First-principles data

[MS-B86bl] BeZn3Te4 [P-4m2, #115]: calculated electronic band gap = 1.83 eV
[DFT-HSE06] ZnO: calculated electronic band gap = 2.51 eV [experiment: band gap 3.2 eV (300 K)]
[DFT-r2SCAN] Hf2Pt2GaBi [I-42d, #122]: calculated electronic band gap = 0.95 eV
[DFT-r2SCAN] Sc2Ni2Zn [Immm]: calculated electronic band gap = 0.00 eV
[DFT-HSE06] BaAgScTe3 [P21/m, #11]: calculated electronic band gap = 0.97 eV
[DFT-HSE06] Li2TlLaO4 [I-42m]: calculated electronic band gap = 3.17 eV
[G0W0 with spin-orbit coupling] PbTi2O6 [C2/m, #12]: calculated electronic band gap = 2.26 eV
[rVV10] ScBr3 [R-3, #148], two-dimensional structure, 4 layers: calculated electronic band gap = 2.79 eV [experiment: bulk ScBr3 (R-3): optical gap 3.5 eV (p to d band edge, approximate, optical absorption)]